We ran r2SCAN meta-GGA on Al4 Ge9 Sr7 (space group Fmm2, orthorhombic) and found that its volume of the conventional unit cell is 2089 Å³, its number of atoms in the cell is 80 and its volume per atom is 26.11 Å³.

When Cd4SSe3 (space group R3m) is calculated with HSE06 hybrid DFT, the volume of the conventional unit cell (hexagonal axes) is 674.0 Å³ and the number of atoms in the cell is 24.

We ran PET-OMat-S (machine-learned potential) on Bi1 Pb1 (space group P4/mmm, tetragonal) and found that its volume of the conventional unit cell (2 atoms) is 64.26 Å³ and its volume per atom is 32.13 Å³.

We ran r2SCAN+rVV10 on N1 Sr3 (space group P6_3/mcm, hexagonal) and found that its volume of the conventional unit cell is 296.1 Å³ and its number of atoms in the cell is 8.

When Cs1 Li1 Mg1 Te2 (space group I-4m2, tetragonal) is calculated with rSCAN, the volume of the conventional unit cell is 342.0 Å³ and the number of atoms in the cell is 10.

When C1 Nb1 S1 Y1 (space group R3m, rhombohedral) is calculated with GGA-PBEsol, the volume of the conventional unit cell (hexagonal axes, Z = 3) is 184.1 Å³ and the volume per atom is 15.34 Å³.

When Cl6 Hf1 Rb2 (space group R-3, rhombohedral) is calculated with GGA-PBEsol, the volume of the conventional unit cell (hexagonal axes) is 772.5 Å³ and the number of formula units Z is 3.

We ran r2SCAN meta-GGA on Ba1 O5 Ra2 Zr1 (space group P4/mmm, tetragonal) and found that its volume of the conventional unit cell (Z = 2) is 340.7 Å³.

We ran HSE06 hybrid DFT on Cd2 In1 K1 Se3 Te1 (space group Cm, monoclinic) and found that its volume of the conventional unit cell is 530.3 Å³ and its number of formula units Z is 2.

We ran r2SCAN meta-GGA on Cd1 Se2 Zn1 (space group P3m1, trigonal) and found that its volume of the conventional unit cell is 102.8 Å³ and its number of atoms in the cell is 4.

We ran PET-OMat-S (machine-learned potential) on Cu1 Mn3 Zn4 (space group Im-3m, cubic) and found that its volume of the conventional unit cell is 216.3 Å³ and its number of formula units Z is 2.

When Cl4 Cs2 F1 Zn1 (space group P4/mmm, tetragonal) is calculated with GGA-PBEsol, the volume of the conventional unit cell (Z = 1) is 236.6 Å³.